{"formula": "Mn3InC", "sg": "#221", "xc": "r2SCAN meta-GGA", "d ln M/d ln V": 0.74, "B [GPa]": 114}
{"formula": "Sn3IrS8", "sg": "C2/m", "case": "at 300 K", "xc": "r²SCAN+rVV10", "median heat-carrier speed in the most thermally conductive direction [km s⁻¹]": 2.3, "τ_median of heat carriers along the axis of largest κ [ps]": 19}
{"formula": "Sc6AsS4", "sg": "#63", "xc": "r2SCAN meta-GGA", "remark": "without LO-TO splitting", "highest Γ-point phonon frequency [cm^-1]": 393}
{"formula": "HfZr2Al", "sg": "#139", "xc": "DFT (PBEsol)", "lowest zone-center optical phonon frequency (negative if imaginary) [cm^-1]": 134.0, "phonon-limited in-plane resistivity ρ_ab at 300 K [μΩ cm]": 32.01, "phonon-limited resistivity along the c axis at 300 K [μΩ cm]": 80.55, "λ": 0.568, "average distance an electron travels between collisions at 300 K [nm]": 3.346}
{"formula": "LaY7O12", "sg": "#15", "case": "O vacancy defect (Vac(O)), Wyckoff site 8f, x = 0.13, y = 0.36, z = 0.03", "xc": "r²SCAN with HSE06 band edges", "ZPL position for hole capture by a center of charge +1 [eV]": 3.03, "Franck-Condon shift d_FC for capture of a hole by a center of charge +1 [eV]": 0.95, "average phonon energy for hole capture in charge state +1 [meV]": 49, "lower bound on the HR factor for hole capture at charge +1": 19.5, "classical NMP hole-capture barrier (initial charge state +1) [eV]": 1.15, "emission maximum assuming radiative hole capture by a center of charge +1 [eV]": 2.09}
{"formula": "Ru(0001) on Pb-ended PbTiO3(100) (tetragonal perovskite structure)", "xc": "r²SCAN+rVV10", "separation between the metal and substrate slabs [Å]": 2.26}
{"formula": "NiCrF6", "sg": "#148", "xc": "r²SCAN+U", "average volume per atom [Å3/atom]": 11.7}
{"formula": "AgAl5", "sg": "#123", "case": "Al-site Cd (Cd(Al)) (site 1 of 3), 1-in-20 replacement", "xc": "r²SCAN-L", "remark": "doubtful: it includes the strain energy of another functional's geometry", "ΔE_sub [eV]": 0.85}
{"formula": "Sr6InRu2O12", "sg": "C2/m", "xc": "r2SCAN meta-GGA", "crystal density [g/cm³]": 5.70}
{"formula": "LaYZn2Ge2", "sg": "#194", "xc": "r2SCAN meta-GGA", "density of states at the Fermi level [per eV per atom]": 0.42}
{"formula": "KAs4O6(N3)", "sg": "#191", "case": "mobile electrons", "xc": "HSE06 with spin–orbit coupling", "peak relaxation-time-normalized power factor at 600 K [×10¹⁰ W/(m K² s)]": 12, "peak relaxation-time-normalized power factor at 900 K [×10¹⁰ W/(m K² s)]": 21}
{"formula": "Ba2CdB6O12", "sg": "R-3", "case": "(0001) surface, ending in Ba over 3 O", "xc": "r2SCAN meta-GGA", "vertical relaxation of surface barium (negative towards the centre of the slab) [Å]": -0.56}
{"formula": "Nb3SeI6Br", "sg": "#156", "xc": "r²SCAN+rVV10", "bromine electric field gradient (V_zz) [×10²¹ V/m²]": -14.0, "η_Q(Br)": 0.00, "absolute value of the nuclear quadrupole coupling constant of bromine [MHz]": 104, "highest-frequency Br NQR line [MHz]": 52.2}
{"formula": "ScSe2", "sg": "C2/m", "xc": "AFQMC on cohesion (with the RPA's size correction)", "auxiliary-field QMC cohesive energy E_coh [eV per atom]": 4.60, "relative correlation contribution to the cohesive energy [%]": 38}
{"formula": "LiFe3Ni3SiP3", "sg": "#187", "xc": "r2SCAN meta-GGA", "remark": "the magnetic order is undecided", "site magnetic moment (max.) [μ_B]": 1.75, "magnetisation μ_0M [T]": 0.15, "Fermi-level spin polarization magnitude [%]": 11, "ferromagnetic stabilization energy relative to the lowest competing magnetic order [meV per magnetic atom]": -62}
{"formula": "HfZrTiPd4As4", "sg": "#6", "case": "300 K", "xc": "r2SCAN meta-GGA", "remark": "metallic, and in good metals electrons carry most of the heat; the lattice part leaves out scattering by electrons, so may be too high", "phononic part of the thermal conductivity [W/m-K]": 2.8, "lattice contribution to thermal conductivity in the isotopically pure limit [W/m-K]": 2.9, "polycrystalline lattice thermal conductivity (100 nm grain size) [W/m-K]": 1.8, "phonon thermal diffusivity [mm²/s]": 1.3, "constant-volume heat capacity [MJ/(m³ K)]": 2.24, "heat-capacity-weighted anharmonic linewidth-to-frequency ratio in percent": 1.8}